ScNiRu₂B in P4/mmm / r²SCAN / Sc 3d orbital occupancy per atom 1.7 / occupied Sc 3d band centre relative to E_F -2.11 eV / Ni 3d orbital occupancy per atom 8.7 / occupied Ni 3d band centre relative to E_F -2.26 eV / Ru 4d orbital occupancy per atom 7.3 / occupied Ru 4d band centre relative to E_F -2.42 eV
K₂TaF₆ in P4₂/mnm / r²SCAN / energy above hull (E_hull) 135 meV per atom / crystal binding energy relative to isolated atoms 4.88 eV/atom / mass per unit volume 3.59 g/cm3 / SOC-corrected formation energy -3.218 eV/atom